{"formula": "BeCs3Br5", "sg": "I4/mcm", "xc": "r²SCAN+rVV10", "bulk modulus B [GPa]": 15}
{"formula": "Mg2Si3B4F28", "sg": "P3", "xc": "G₀W₀@r²SCAN", "theoretical difference between the direct and fundamental G0W0 band gaps without excitonic effects [eV]": 0.00}
{"formula": "Al6Sr4O12Te", "sg": "I-43m", "xc": "an optimally tuned hybrid (PBE-based)", "tuned fraction of short-range exact exchange [%]": 40.6, "quadratic spread of the Wannier function used to tune the functional [Å²]": 3.11}
{"formula": "Ga2Ag5Ba", "sg": "Immm", "xc": "r²SCAN", "unscreened Drude plasma energy [eV]": 5.08, "unscreened plasma energy (minimum over polarisation directions) [eV]": 3.86, "first (lowest) plasmon energy [eV]": 7.89, "localized surface plasmon resonance quality factor −ε1/ε2 at 633 nm": 1.0, "solar absorptance at zero transmittance [%]": 28, "T_vis of a 10 nm film [%]": 36}
{"formula": "Zn6Ca2Ge3", "sg": "P-62m", "xc": "r²SCAN", "unscreened plasma frequency [eV]": 3.10, "root-mean-square Fermi velocity [×10⁵ m/s]": 6.08, "bulk resistivity × electron mean free path [×10⁻¹⁶ Ω m²]": 32.9, "minimum plasma frequency [eV]": 2.20, "highest plasma frequency ωp in any direction [eV]": 4.38, "ρ × λ (best axis) [×10⁻¹⁶ Ω m²]": 17.3}
{"formula": "thionyl fluoride", "sg": "P21/c", "xc": "r²SCAN+rVV10", "volume per atom [Å³ per atom]": 14.9}
{"formula": "Al2Pt9Ti", "sg": "P4/mmm", "xc": "r²SCAN", "E_f [eV atom⁻¹]": -0.81}
{"formula": "MoW2S6", "sg": "P-6m2", "xc": "r²SCAN and r²SCAN+rVV10", "electronic contribution to the dielectric constant": 10.5, "ε_ionic": 0.04, "index of refraction (n)": 3.24, "optical anisotropy Δn": 1.437, "reflectivity below the band gap": 0.279, "optical polarizability [Å³ per formula unit]": 30.5}
{"formula": "AuAgLa", "sg": "Immm", "xc": "r²SCAN", "σ_abs/V for a small spherical nanoparticle in water at λ = 400–700 nm [μm²/μm³]": 36, "σ_abs/V for a small spherical nanoparticle in water at λ = 700–1350 nm [μm²/μm³]": 4.0}
{"formula": "SnGeO4", "sg": "C2/m", "case": "(001) surface, 22.3 Å thick layer", "xc": "r²SCAN+D3(BJ)", "surface IP [eV]": 8.63}
{"formula": "Mo2IrNi", "sg": "P4/mmm", "xc": "HSE06", "N(E) within ~0.2 eV of EF [states/eV per atom]": 0.497, "mean Fermi speed [10⁵ m/s]": 5.232}
{"formula": "Rh4La2Ge3", "sg": "Cmce", "xc": "r²SCAN", "La-site Vzz [×10²¹ V/m²]": 6.22, "EFG asymmetry (La)": 0.78, "modulus of the lanthanum nuclear quadrupole coupling e²Qq/h [MHz]": 31.0, "highest La NQR frequency [MHz]": 6.22}
{"formula": "RuHgTlCl6", "sg": "C2", "xc": "HSE06", "theoretical minimum direct energy gap [eV]": 1.64}
{"formula": "YbP", "sg": "Fm-3m", "xc": "B3LYP", "remark": "in its own antiferromagnetic order", "magnetization M [μB per atom]": 0.00}
{"formula": "CaScCu2Ga2", "sg": "P-3m1", "case": "(11-20) surface, 4.3 Å film", "xc": "TASK", "theoretical bandgap [eV]": 0.00}
{"formula": "Al5Si", "sg": "Cmmm", "xc": "r²SCAN", "temperature coefficient of resistivity at room temperature [% per K]": 0.38, "77 K resistivity [micro-ohm cm]": 0.56, "resistivity of a 8 nm nanowire along the most favorable of the three axes at room temperature [micro-ohm cm]": 13, "current-weighted electron mean free path at room temperature [nm]": 13, "transport relaxation time τtr (Drude model, 300 K) [fs]": 8.2, "electronic part of the thermal conductivity at room temperature derived from the electrical resistivity via the W–F law [W m-1 K-1]": 150}